1. In3GaSbAs3 (#38): r2SCAN+D3(BJ) cell volume (16 atoms) 450.3 Å³
2. intermetallic Ag3PtCu2Al10 (#38): PBEsol cell volume 489.6 Å³, number of atoms in the cell 32
3. C6HF2N3O6 (#5): rVV10 cell volume (Z = 2) 442.5 Å³
4. Sr2CrGe2O8 (P4bm): PBE+U cell volume 397.3 Å³, number of atoms in the cell 26, volume per atom 15.28 Å³
5. Y2CoMnCSi2 (Cm): r2SCAN cell volume 216.1 Å³, number of formula units Z 2
6. barium beryllium titanium oxide BaBeTiO4 (#147): r2SCAN cell volume 196.7 Å³, number of formula units Z 2, volume per atom 14.05 Å³
7. YAu2Al2 (P4/nmm): r2SCAN cell volume (10 atoms) 194.6 Å³
8. intermetallic InCuSnBi (#156): PET-OMat-S (machine-learned potential) cell volume (4 atoms) 103.9 Å³
9. intermetallic Ti3Ni2Ga (#227): r2SCAN cell volume (Z = 16) 1362 Å³
10. Pd4FePt3 (I4/mmm): r2SCAN cell volume 237.1 Å³, number of formula units Z 2
11. intermetallic NbAuIn (#194): r2SCAN cell volume (Z = 2) 112.5 Å³
12. sodium silver chloride NaAg2Cl4 (#74): r2SCAN+rVV10 cell volume 607.3 Å³, number of atoms in the cell 28, volume per atom 21.69 Å³
13. Pb6Sn2Se3Te5 (Amm2): SevenNet-0 (machine-learned potential) cell volume 1052 Å³, number of formula units Z 2
14. intermetallic Cu3AgIn5 (#119): MS2 cell volume (Z = 2) 352.9 Å³, volume per atom 19.60 Å³
15. SrScAgSe3 (Cmcm): MS0 cell volume (24 atoms) 583.0 Å³
16. yttrium zirconium nitride YZr2N3 (#164): HSE06 cell volume 75.56 Å³, number of formula units Z 1
17. intermetallic Na2EuHg2 (#164): PBE cell volume (Z = 1) 160.6 Å³
18. calcium cadmium copper oxide CaCdCu4O6 (#25): HSE06 cell volume 145.7 Å³, number of atoms in the cell 12, volume per atom 12.14 Å³
19. PbHfO3 (Ima2): SCAN+rVV10 cell volume 295.5 Å³, number of formula units Z 4, volume per atom 14.77 Å³
20. corundum-type Mg4Nb2O9: r2SCAN cell volume 321.6 Å³, number of formula units Z 2
21. calcite-type AlBO3 (#167): PET-OMat-S (machine-learned potential) cell volume (hexagonal axes) 244.2 Å³, number of atoms in the cell 30
22. gallium phosphide GaP (#187): LDA cell volume 33.33 Å³, number of atoms in the cell 2
23. hexagonal La2O3: MACE-MPA-0+D3(BJ) (machine-learned potential) cell volume (5 atoms) 80.51 Å³
24. intermetallic Zr3Au (#123): r2SCAN cell volume 86.21 Å³, number of formula units Z 1